Calculated properties

| Crystal | Symmetry | Theory | Vibrational entropy at 50 K [J/(mol K)] | Vibrational entropy at 100 K [J/(mol K)] | Vibrational entropy at 200 K [J/(mol K)] | Vibrational entropy at 298 K [J/(mol K)] | Vibrational entropy at 600 K [J/(mol K)] | Vibrational entropy at 1000 K [J/(mol K)] |
|---|---|---|---|---|---|---|---|---|
| KSbS₂ | C2/c | r²SCAN+rVV10 | 23.2 | 57.6 | 111.2 | 147.2 | 214.8 | 265.2 |